Simulation summary

compound & symmetry & theory & result \\
\hline
Zr3Rh2PtZn3 & P-62m, no. 189 & r2SCAN & field gradient Vzz (Zn) 1.24 ×10²¹ V/m²; field gradient's asymmetry (Zn) 0.28; quadrupole coupling size (Zn) 3.67 MHz; highest NQR line (Zn) 1.08 MHz \\
CrNi4Ru & C2/m, no. 12 & r2SCAN & field gradient Vzz (Cr) 0.62 ×10²¹ V/m²; field gradient's asymmetry (Cr) 0.57; quadrupole coupling size (Cr) 2.24 MHz; highest NQR line (Cr) 1.18 MHz; field gradient Vzz (Ru) -2.26 ×10²¹ V/m²; field gradient's asymmetry (Ru) 0.73 \\
SrIrSiO6 & P312, no. 149 & r2SCAN & field gradient Vzz (O) 7.12 ×10²¹ V/m²; field gradient's asymmetry (O) 0.27; quadrupole coupling size (O) 4.41 MHz; highest NQR line (O) 1.30 MHz \\
chalcopyrite CuBSe2 & I-42d, no. 122 & r2SCAN & field gradient Vzz (Cu) 2.82 ×10²¹ V/m²; field gradient's asymmetry (Cu) 0.00; quadrupole coupling size (Cu) 15.0 MHz; highest NQR line (Cu) 7.49 MHz; field gradient Vzz (B) 0.04 ×10²¹ V/m²; field gradient's asymmetry (B) 0.00 \\
Mg2Ag7Zn2 & Imm2, no. 44 & r2SCAN & field gradient Vzz (Mg) -1.02 ×10²¹ V/m²; field gradient's asymmetry (Mg) 0.89; quadrupole coupling size (Mg) 4.88 MHz; highest NQR line (Mg) 1.32 MHz \\
Ca2RhIrSn4 & Amm2, no. 38 & r2SCAN & field gradient Vzz (Rh) -3.48 ×10²¹ V/m²; field gradient's asymmetry (Rh) 0.92 \\
Ti2Mn2RhIrAl2 & P-4m2 & r2SCAN & field gradient Vzz (Al) -0.26 ×10²¹ V/m²; quadrupole coupling size (Al) 0.924 MHz; highest NQR line (Al) 0.276 MHz \\
NbVNi4 & C2/m & r2SCAN & field gradient Vzz (Nb) 5.92 ×10²¹ V/m²; field gradient's asymmetry (Nb) 0.42; quadrupole coupling size (Nb) 45.8 MHz; highest NQR line (Nb) 7.52 MHz; field gradient Vzz (V) -1.25 ×10²¹ V/m²; field gradient's asymmetry (V) 0.52 \\
YPt & Cmcm, no. 63 & r2SCAN & field gradient Vzz (Y) 0.85 ×10²¹ V/m²; field gradient's asymmetry (Y) 0.49 \\
SrRh2Zn2 & I4/mmm, no. 139 & r2SCAN & field gradient Vzz (Sr) 1.54 ×10²¹ V/m²; field gradient's asymmetry (Sr) 0.00; quadrupole coupling size (Sr) 11.3 MHz; highest NQR line (Sr) 1.89 MHz \\
GdMgAu & P-62m, no. 189 & r2SCAN & field gradient Vzz (Gd) 5.31 ×10²¹ V/m²; quadrupole coupling size (Gd) 163 MHz; highest NQR line (Gd) 81.5 MHz; field gradient Vzz (Mg) 0.42 ×10²¹ V/m²; field gradient's asymmetry (Mg) 0.40 \\
(H5O2)2(SeO4) & P-421c, no. 114 & r2SCAN+rVV10 & field gradient Vzz (Se) 0.49 ×10²¹ V/m²; field gradient's asymmetry (Se) 0.00 \\
ScZrN & P3m1, no. 156 & r2SCAN & field gradient Vzz (Sc) -1.00 ×10²¹ V/m²; field gradient's asymmetry (Sc) 0.00; quadrupole coupling size (Sc) 5.31 MHz; highest NQR line (Sc) 1.14 MHz; field gradient Vzz (Zr) 3.56 ×10²¹ V/m²; field gradient's asymmetry (Zr) 0.00 \\
CsTlCaF6 & Imma, no. 74 & r2SCAN & field gradient Vzz (Ca) -3.40 ×10²¹ V/m²; field gradient's asymmetry (Ca) 0.28; quadrupole coupling size (Ca) 3.35 MHz; highest NQR line (Ca) 0.712 MHz \\
Cs3Mn2I8 & R-3m & r2SCAN+U+rVV10 & field gradient Vzz (Mn) -2.57 ×10²¹ V/m²; field gradient's asymmetry (Mn) 0.00; quadrupole coupling size (Mn) 20.5 MHz; highest NQR line (Mn) 6.15 MHz \\
C11H11BrO2S & Cc, no. 9 & r2SCAN+rVV10 & field gradient Vzz (S) -20.3 ×10²¹ V/m²; field gradient's asymmetry (S) 0.21; quadrupole coupling size (S) 34.1 MHz; highest NQR line (S) 17.2 MHz; field gradient Vzz (Br) 73.6 ×10²¹ V/m²; field gradient's asymmetry (Br) 0.05 \\
SrCoGe2O6 & C2/c & r2SCAN+U & field gradient Vzz (Sr) 7.44 ×10²¹ V/m²; field gradient's asymmetry (Sr) 0.12; quadrupole coupling size (Sr) 54.9 MHz; highest NQR line (Sr) 9.13 MHz; field gradient Vzz (Co) 9.73 ×10²¹ V/m²; field gradient's asymmetry (Co) 0.31 \\
Ni3Co3S8 & R-3m & r2SCAN & field gradient Vzz (Co) -3.20 ×10²¹ V/m²; field gradient's asymmetry (Co) 0.16; quadrupole coupling size (Co) 32.5 MHz; highest NQR line (Co) 6.95 MHz \\
WNi6Rh2 & C2/m, no. 12 & r2SCAN & field gradient Vzz (W) 7.65 ×10²¹ V/m²; field gradient's asymmetry (W) 0.01; field gradient Vzz (Rh) -3.45 ×10²¹ V/m²; field gradient's asymmetry (Rh) 0.16 \\
FePd4 & I4/m, no. 87 & r2SCAN & field gradient Vzz (Fe) 0.43 ×10²¹ V/m²; field gradient's asymmetry (Fe) 0.00; field gradient Vzz (Pd) 2.55 ×10²¹ V/m²; field gradient's asymmetry (Pd) 0.73; quadrupole coupling size (Pd) 40.7 MHz; highest NQR line (Pd) 11.3 MHz \\
CaMnIn4Se8 & R3m, no. 160 & r2SCAN+rVV10 & field gradient Vzz (Ca) 0.84 ×10²¹ V/m²; field gradient's asymmetry (Ca) 0.00; quadrupole coupling size (Ca) 0.830 MHz; highest NQR line (Ca) 0.178 MHz; field gradient Vzz (Mn) -0.08 ×10²¹ V/m²; field gradient's asymmetry (Mn) 0.29 \\
Tl4CdI6 & P4/mnc, no. 128 & r2SCAN+rVV10 & field gradient Vzz (Tl) -3.53 ×10²¹ V/m²; field gradient's asymmetry (Tl) 0.60; field gradient Vzz (Cd) -9.67 ×10²¹ V/m²; field gradient's asymmetry (Cd) 0.00 \\
TaCo2Ru & P4/mmm, no. 123 & r2SCAN & field gradient Vzz (Ta) 3.76 ×10²¹ V/m²; field gradient's asymmetry (Ta) 0.00; quadrupole coupling size (Ta) 288 MHz; highest NQR line (Ta) 61.8 MHz; field gradient Vzz (Co) 1.65 ×10²¹ V/m²; field gradient's asymmetry (Co) 0.30 \\
Y2NiRuZn & Imm2, no. 44 & r2SCAN & field gradient Vzz (Ru) -10.7 ×10²¹ V/m²; field gradient's asymmetry (Ru) 0.49; quadrupole coupling size (Ru) 119 MHz; highest NQR line (Ru) 34.1 MHz; field gradient Vzz (Zn) 8.19 ×10²¹ V/m²; field gradient's asymmetry (Zn) 0.46 \\
CsNaMgI4 & P21/m & r2SCAN+rVV10 & field gradient Vzz (Cs) -3.35 ×10²¹ V/m²; field gradient's asymmetry (Cs) 0.20; quadrupole coupling size (Cs) 0.278 MHz; highest NQR line (Cs) 0.059 MHz; field gradient Vzz (Na) -0.62 ×10²¹ V/m²; field gradient's asymmetry (Na) 0.46 \\
anti-rutile Ti2N & - & r2SCAN & field gradient Vzz (Ti) 5.11 ×10²¹ V/m²; field gradient's asymmetry (Ti) 0.68; quadrupole coupling size (Ti) 30.5 MHz; highest NQR line (Ti) 6.22 MHz; field gradient Vzz (N) 0.34 ×10²¹ V/m²; field gradient's asymmetry (N) 0.03 \\
Ca2Ni4ZnGa3 & P-4m2, no. 115 & r2SCAN & field gradient Vzz (Ca) 0.70 ×10²¹ V/m²; field gradient's asymmetry (Ca) 0.29; quadrupole coupling size (Ca) 0.686 MHz; highest NQR line (Ca) 0.146 MHz; field gradient Vzz (Zn) 1.73 ×10²¹ V/m²; field gradient's asymmetry (Zn) 0.00 \\
SrScRh2 & P4/mmm & r2SCAN & field gradient Vzz (Sr) -7.24 ×10²¹ V/m²; field gradient's asymmetry (Sr) 0.00; quadrupole coupling size (Sr) 53.4 MHz; highest NQR line (Sr) 8.90 MHz; field gradient Vzz (Sc) 1.04 ×10²¹ V/m²; field gradient's asymmetry (Sc) 0.00 \\
SrPtGe2 & R-3m, no. 166 & r2SCAN & field gradient Vzz (Sr) 1.89 ×10²¹ V/m²; field gradient's asymmetry (Sr) 0.00; quadrupole coupling size (Sr) 14.0 MHz; highest NQR line (Sr) 2.33 MHz; field gradient's asymmetry (Ge) 0.00 \\
C12H12Br2N8 & C2/c & r2SCAN+rVV10 & field gradient Vzz (Br) 72.4 ×10²¹ V/m²; field gradient's asymmetry (Br) 0.03; quadrupole coupling size (Br) 540 MHz; highest NQR line (Br) 270 MHz \\
NaPdPu2S4 & Cmcm, no. 63 & r2SCAN & field gradient Vzz (Na) 0.32 ×10²¹ V/m²; field gradient's asymmetry (Na) 0.37; quadrupole coupling size (Na) 0.798 MHz; highest NQR line (Na) 0.408 MHz \\
TlScI4 & C2/m, no. 12 & r2SCAN+rVV10 & field gradient Vzz (Tl) -8.84 ×10²¹ V/m²; field gradient's asymmetry (Tl) 0.43; field gradient Vzz (Sc) -2.72 ×10²¹ V/m²; field gradient's asymmetry (Sc) 0.15; quadrupole coupling size (Sc) 14.5 MHz; highest NQR line (Sc) 3.10 MHz \\